First-principles data

r2SCAN with HSE06 band edges run on CdZn4Se4S (Imm2), Se vacancy, site 4d at 0 0.3 0.27, in the growth that favours it most (remark: further charges may be stable) finished: defect formation energy with EF halfway between the VBM and CBM = 1.77 eV
r2SCAN with HSE06 band edges run on cubic Hf3N4 (I-43d), Ce on Hf's site, in equilibrium with the phases into which the crystal would decompose finished: defect formation energy with EF halfway between the VBM and CBM = 2.24 eV
r2SCAN+rVV10 with HSE06 band edges run on ZnBr2 (I4_1/acd), copper on the zinc site, at the allowed chemical potentials that minimize its formation energy finished: defect formation energy with EF halfway between the VBM and CBM = 1.17 eV
r2SCAN with HSE06 band edges run on RhSbP (P2_1/c), antimony-site vacancy, at the allowed chemical potentials that minimize its formation energy (remark: further charges may be stable) finished: defect formation energy with EF halfway between the VBM and CBM = 2.94 eV
r2SCAN with HSE06 band edges run on MoO3 (Pna2_1), fluorine on the oxygen site, Wyckoff position 4a at (0.2, 0.29, 0.46), chemical potentials most favourable to the defect (remark: further charges may be stable) finished: defect formation energy with EF halfway between the VBM and CBM = -0.90 eV
r2SCAN with HSE06 band edges run on Cu3PSe4 (Pmn2_1), selenium-site vacancy, 4b site (0.24, 0.66, 0.62), under growth conditions most favorable to the defect (remark: further charges may be stable) finished: defect formation energy with EF halfway between the VBM and CBM = 1.23 eV
r2SCAN+rVV10 with HSE06 band edges run on Ag2HgGeTe2S2 (C2), tellurium-site vacancy, at the allowed chemical potentials that minimize its formation energy finished: defect formation energy with EF halfway between the VBM and CBM = 1.36 eV
r2SCAN with HSE06 band edges run on SrSn(PO4)2 (C2/c), tin on the strontium site, at the allowed chemical potentials that minimize its formation energy (remark: further charges may be stable) finished: defect formation energy with EF halfway between the VBM and CBM = 0.47 eV
r2SCAN with HSE06 band edges run on Y3TaO7 (C222_1), oxygen-site vacancy, Wyckoff position 8c at (0.18, 0.37, 0.54), growth conditions giving the defect its lowest formation energy (remark: further charges may be stable) finished: defect formation energy with EF halfway between the VBM and CBM = -1.15 eV
r2SCAN+rVV10 with HSE06 band edges run on ordered MoSe1.5S0.5 (P3m1), fluorine on the selenium site, Wyckoff position 1a at (0, 0, 0.62), chemical potentials most favourable to the defect finished: defect formation energy with EF halfway between the VBM and CBM = 1.30 eV
r2SCAN with HSE06 band edges run on Sr2MgMoO6 (I4/m), O vacancy, site 4e at 0 0 0.26, in the growth that favours it most (remark: further charges may be stable) finished: defect formation energy with EF halfway between the VBM and CBM = -1.51 eV
r2SCAN with HSE06 band edges run on 2H-YCuO2 (P6_3/mmc), magnesium on the yttrium site, at the allowed chemical potentials that minimize its formation energy (remark: further charges may be stable) finished: defect formation energy with EF halfway between the VBM and CBM = 0.23 eV
r2SCAN with HSE06 band edges run on KGeH3 (P2_1/m), hydrogen-site vacancy, position 2e, fractional coordinates 0.72, 0.25, 0.84, with the crystal's decomposition phases as atomic reservoirs (remark: From another starting structure this defect rearranged the whole cell, so a lower form exists, its energies are upper limits, and its levels may be wrong) finished: defect formation energy with EF halfway between the VBM and CBM = 0.77 eV
r2SCAN+rVV10 with HSE06 band edges run on K4GeSe4 (P-43n), bromine on the selenium site, most favourable growth environment for this defect, position 24i, (x, y, z) = (0.1, 0.35, 0.61) finished: defect formation energy with EF halfway between the VBM and CBM = 1.35 eV
r2SCAN with HSE06 band edges run on CaMgSi2O6 (C2/c), aluminum on the silicon site, at the allowed chemical potentials that minimize its formation energy finished: defect formation energy with EF halfway between the VBM and CBM = 0.81 eV
r2SCAN+rVV10 with HSE06 band edges run on Ca2BiF (P21/c), La on Ca's site, site 4e at 0.36 0.51 0.22, in the growth that favours it most finished: defect formation energy with EF halfway between the VBM and CBM = 0.26 eV